First-principles data

crystal & space group & method & result \\
\hline
Te & #221 & WC & unit cell volume 31.10 Å³; number of atoms in the cell 1; volume per atom 31.10 Å³ \\
LiLuPdSn intermetallic & #216 & HSE06 & unit cell volume 292.0 Å³; number of atoms in the cell 16; volume per atom 18.25 Å³ \\
cadmium chloride CdCl$_{2}$ & #166 & r²SCAN & unit cell volume (hexagonal axes, Z = 3) 237.8 Å³ \\
Al5PAs4 & R3m & PET-MAD-S 1.6 (machine-learned potential) & unit cell volume (hexagonal axes) 672.9 Å³; number of formula units Z 3 \\
CoRu$_{3}$Ni$_{3}$ intermetallic & #44 & PBEsol & unit cell volume (14 atoms) 164.6 Å³; volume per atom 11.76 Å³ \\
TiNiAgAl intermetallic & #216 & EAM (force field) & unit cell volume (Z = 4) 255.5 Å³; volume per atom 15.97 Å³ \\
C$_{3}$Ge$_{3}$Ta$_{2}$Zr$_{4}$ & #15 & r²SCAN & unit cell volume 749.3 Å³; number of atoms in the cell 48 \\
ordered In$_{0.5}$Al$_{0.5}$As & #26 & PBEsol & unit cell volume (8 atoms) 202.5 Å³ \\
Zr$_{4}$Zn$_{6}$Al$_{3}$Sn$_{3}$ intermetallic & #69 & SevenNet-l3i5 (machine-learned potential) & unit cell volume 1164 Å³; number of atoms in the cell 64; volume per atom 18.19 Å³ \\
Al3GaB2N6 & P1 & PBEsol & unit cell volume 106.3 Å³; number of formula units Z 1; volume per atom 8.856 Å³ \\
potassium strontium bismuth bromide KSrBiBr$_{6}$ & #149 & PBEsol & unit cell volume (9 atoms) 347.2 Å³; volume per atom 38.57 Å³ \\
C$_{13}$H$_{9}$ClF$_{5}$N & #7 & r2SCAN+rVV10 & unit cell volume 633.4 Å³; number of atoms in the cell 58 \\
rubidium lithium zinc oxide RbLiZnO$_{2}$ & #119 & SevenNet-l3i5 (machine-learned potential) & unit cell volume (10 atoms) 147.5 Å³ \\
sodium iron fluoride NaFeF$_{3}$ & #62 & r2SCAN+U & unit cell volume (Z = 4) 242.4 Å³ \\
YNiGa6 & P4/mmm & r²SCAN & unit cell volume 137.8 Å³; number of formula units Z 1 \\
silver gold scandium oxide AgAuSc$_{2}$O$_{4}$ & #187 & PBEsol & unit cell volume (8 atoms) 108.3 Å³; volume per atom 13.53 Å³ \\
Sc2InAlN4 & P3m1 & SevenNet-l3i5 (machine-learned potential) & unit cell volume 111.2 Å³; number of formula units Z 1 \\
hafnium germanide Hf$_{4}$Ge$_{3}$ & #220 & r²SCAN & unit cell volume (28 atoms) 532.6 Å³ \\
wurtzite SiGe & P63mc & MACE-MPA-0 (machine-learned potential) & unit cell volume 87.48 Å³; number of formula units Z 2; volume per atom 21.87 Å³ \\
P$_{2}$Sb$_{4}$Sn$_{3}$Zn$_{3}$ & #8 & r²SCAN & unit cell volume (Z = 2) 679.0 Å³ \\
Mn$_{3}$CoSn$_{8}$ intermetallic & #89 & MACE-MPA-0 (machine-learned potential) & unit cell volume 239.9 Å³; number of atoms in the cell 12 \\
titanium cobalt silicide TiCo$_{6}$Si$_{6}$ & #191 & PET-OMat-S (machine-learned potential) & unit cell volume (13 atoms) 152.7 Å³ \\
rhodium aluminum silicide Rh$_{2}$AlSi & #63 & r²SCAN & unit cell volume (Z = 4) 215.0 Å³ \\
AlGa$_{2}$In$_{2}$P$_{4}$Sb & #6 & r²SCAN & unit cell volume (20 atoms) 480.5 Å³ \\